First-principles data

Q: What does r2SCAN give for LiAuSn (P6_3/mmc, #194)?
A: The solar absorptivity of a planar surface is 30 %, the −ε_1/ε_2 at 633 nm is 0.40, the reflectance at 633 nm is 66 % and the T_vis (daylight, 10 nm thick film) is 20 %.

Task: estimate the r2SCAN result for SrPtIn2 (Cmcm, #63).
Answer: solar absorptivity of a planar surface 42 %, −ε_1/ε_2 at 300 nm 0.64, reflectance at 300 nm 51 % and T_vis (daylight, 10 nm thick film) 29 %

Task: estimate the r2SCAN result for NbW2MoS8 (Pmm2, #25).
Answer: solar absorptivity of a planar surface 68 %, −ε_1/ε_2 at 633 nm 0.00, reflectance at 633 nm 33 % and T_vis (daylight, 10 nm thick film) 48 %

Task: estimate the r2SCAN result for Pt3Bi4Te2 (P31m, #157).
Answer: solar absorptivity of a planar surface 33 %, −ε_1/ε_2 at 633 nm 0.18, reflectance at 633 nm 56 % and T_vis (daylight, 10 nm thick film) 20 %

Task: estimate the r2SCAN result for CaMgCd4 (P6/mmm).
Answer: solar absorptivity of a planar surface 24 %, −ε_1/ε_2 at 300 nm 1.07, reflectance at 300 nm 59 %, T_vis (daylight, 10 nm thick film) 23 % and polarization contrast in reflectance at 300 nm 24 points

Task: estimate the r2SCAN result for Pd3Sb (Fm-3m, #225).
Answer: solar absorptivity of a planar surface 34 %, −ε_1/ε_2 at 800 nm 1.24, reflectance at 800 nm 73 %, T_vis (daylight, 10 nm thick film) 50 % and polarization contrast in reflectance at 800 nm 0 points

Q: What does r2SCAN give for Hf2NbTe2 (I4/mmm, #139)?
A: The solar absorptivity of a planar surface is 56 %, the −ε_1/ε_2 at 633 nm is 0.00, the reflectance at 633 nm is 39 % and the T_vis (daylight, 10 nm thick film) is 34 %.

Task: estimate the r2SCAN result for Sr2GaSi3 (P-6m2).
Answer: solar absorptivity of a planar surface 48 %, −ε_1/ε_2 at 800 nm 0.76, reflectance at 800 nm 66 %, T_vis (daylight, 10 nm thick film) 50 % and polarization contrast in reflectance at 800 nm 11 points

Q: What does r2SCAN give for BaMg2Al2 (I4/mmm, #139)?
A: The solar absorptivity of a planar surface is 42 %, the −ε_1/ε_2 at 555 nm is 0.31, the reflectance at 555 nm is 53 %, the T_vis (daylight, 10 nm thick film) is 31 %, the polarization contrast in reflectance at 555 nm is 4 points and the principal plasma energy ratio ħω_p,mid/ħω_p,max is 0.78.

Task: estimate the r2SCAN result for NaPt3B2 (P6/mmm, #191).
Answer: solar absorptivity of a planar surface 41 %, −ε_1/ε_2 at 633 nm 0.14, reflectance at 633 nm 56 % and T_vis (daylight, 10 nm thick film) 28 %

Task: estimate the r2SCAN result for MgTiPd2 (Fm-3m).
Answer: solar absorptivity of a planar surface 41 %, −ε_1/ε_2 at 633 nm 0.28, reflectance at 633 nm 52 %, T_vis (daylight, 10 nm thick film) 30 %, polarization contrast in reflectance at 633 nm 0 points and principal plasma energy ratio ħω_p,mid/ħω_p,max 1

Q: What does r2SCAN give for PdTe5 (P-3m1, #164)?
A: The solar absorptivity of a planar surface is 21 %, the −ε_1/ε_2 at 532 nm is 1.47, the reflectance at 532 nm is 79 % and the T_vis (daylight, 10 nm thick film) is 19 %.

Q: What does r2SCAN give for CaMg2Hg (Cmcm, #63)?
A: The solar absorptivity of a planar surface is 29 %, the −ε_1/ε_2 at 350 nm is 1.28, the reflectance at 350 nm is 62 %, the T_vis (daylight, 10 nm thick film) is 24 %, the polarization contrast in reflectance at 350 nm is 14 points and the principal plasma energy ratio ħω_p,mid/ħω_p,max is 0.95.

Task: estimate the r2SCAN result for PbNb5Se8 (C2/m).
Answer: solar absorptivity of a planar surface 53 %, T_vis (daylight, 200 nm thick film) 0.0 %, principal plasma energy ratio ħω_p,mid/ħω_p,max 0.54, reflectance at 555 nm 44 %, −ε_1/ε_2 at 555 nm 0.00 and polarization contrast in reflectance at 555 nm 18 points

Task: estimate the r2SCAN result for SrPd2Al2 (I4/mmm, #139).
Answer: solar absorptivity of a planar surface 25 %, −ε_1/ε_2 at 633 nm 1.78, reflectance at 633 nm 78 %, T_vis (daylight, 10 nm thick film) 50 % and polarization contrast in reflectance at 633 nm 0 points

Task: estimate the r2SCAN+rVV10 result for Li2Mg2Pt (R-3m, #166).
Answer: solar absorptivity of a planar surface 26 %

Q: What does r2SCAN give for AcSn4 (Cmmm, #65)?
A: The solar absorptivity of a planar surface is 23 %, the −ε_1/ε_2 at 532 nm is 0.94, the reflectance at 532 nm is 74 %, the T_vis (daylight, 10 nm thick film) is 17 %, the polarization contrast in reflectance at 532 nm is 2 points and the principal plasma energy ratio ħω_p,mid/ħω_p,max is 0.98.

Task: estimate the r2SCAN+rVV10 result for CaMgCu (Pnma, #62).
Answer: solar absorptivity of a planar surface 23 %, −ε_1/ε_2 at 633 nm 1.67, reflectance at 633 nm 80 %, T_vis (daylight, 10 nm thick film) 38 %, polarization contrast in reflectance at 633 nm 2 points and imaginary part of the interband dielectric function averaged over 800–2500 nm 39.9

Q: What does r2SCAN give for Li3Cu2P2 (P3m1, #156)?
A: The solar absorptivity of a planar surface is 58 %, the −ε_1/ε_2 at 633 nm is 0.00, the reflectance at 633 nm is 26 %, the T_vis (daylight, 10 nm thick film) is 71 %, the polarization contrast in reflectance at 633 nm is 7 points and the principal plasma energy ratio ħω_p,mid/ħω_p,max is 1.

Task: estimate the r2SCAN result for Ca3Pt (P6322).
Answer: solar absorptivity of a planar surface 35 %, −ε_1/ε_2 at 633 nm 1.02, reflectance at 633 nm 67 %, T_vis (daylight, 10 nm thick film) 51 %, polarization contrast in reflectance at 633 nm 1 points and imaginary part of the interband dielectric function averaged over 800–2500 nm 36.0

Task: estimate the r2SCAN result for BaPd2P4 (I4/mmm, #139).
Answer: solar absorptivity of a planar surface 57 %, −ε_1/ε_2 at 532 nm 0.00, reflectance at 532 nm 37 % and T_vis (daylight, 10 nm thick film) 40 %

Task: estimate the r2SCAN+rVV10 result for ZrRu2Zn (Fm-3m).
Answer: solar absorptivity of a planar surface 38 %, −ε_1/ε_2 at 633 nm 0.00, reflectance at 633 nm 46 %, T_vis (daylight, 10 nm thick film) 30 %, polarization contrast in reflectance at 633 nm 0 points and imaginary part of the interband dielectric function averaged over 800–2500 nm 64.4

Task: estimate the r2SCAN result for RhPdGa (Pnma, #62).
Answer: solar absorptivity of a planar surface 37 %, −ε_1/ε_2 at 633 nm 0.31, reflectance at 633 nm 63 %, T_vis (daylight, 10 nm thick film) 22 %, polarization contrast in reflectance at 633 nm 7 points and imaginary part of the interband dielectric function averaged over 800–2500 nm 47.0

Task: estimate the r2SCAN result for TaPd2 (Immm, #71).
Answer: solar absorptivity of a planar surface 44 %, −ε_1/ε_2 at 633 nm 0.00, reflectance at 633 nm 52 %, T_vis (daylight, 10 nm thick film) 22 %, polarization contrast in reflectance at 633 nm 6 points and principal plasma energy ratio ħω_p,mid/ħω_p,max 0.93